DFT results

| compound | symmetry | functional | directionally averaged linear coefficient of thermal expansion (CTE) at 300 K [ppm/K] | thermodynamic Grüneisen parameter γ<sub>th</sub> at 300 K | isobaric heat capacity at 300 K [J/(mol K)] | entropy at 298.15 K [J/(mol K)] | expt. |
|---|---|---|---|---|---|---|---|
| LuTiN<sub>2</sub> | #123 | PET-OMAD-S (machine-learned potential) | 15.34 | 3.106 | 81.84 | 77.00 | - |
| Na2IBr | P4/mmm | DFT-PBEsol | 46.53 | 1.918 | 105.52 | 190.08 | - |
| rock-salt CaTe | - | DFT-PBEsol | 15.54 | 1.475 | 49.22 | 80.76 | standard entropy 80.8 J/(mol K) (298 K) |
| B2 YMg | #221 | DFT-PBEsol | 14.09 | 1.198 | 49.78 | 73.60 | - |
| CaCdC2O6 | R-3 | DFT-PBEsol | 7.599 | 0.855 | 162.5 | 190.2 | - |
| Cd<sub>4</sub>TeS<sub>3</sub> | #215 | DFT-PBEsol | 4.337 | 0.497 | 188.56 | 314.80 | - |
| Li<sub>4</sub>Zn<sub>4</sub>PN<sub>3</sub> | #215 | PET-OMAD-S (machine-learned potential) | 18.62 | 1.849 | 248.8 | 250.3 | - |
| rock-salt PbTe | - | PET-OMAD-S (machine-learned potential) | 24.76 | 2.463 | 52.10 | 110.48 | linear thermal expansion coefficient 19.8 10⁻⁶/K (cubic, 300 K), Grüneisen parameter 2.03 (rocksalt, X-ray diffraction), heat capacity 50.7 J/(mol K) (NaCl type, 300 K), standard entropy 110 J/(mol K) (altaite, 298.15 K) |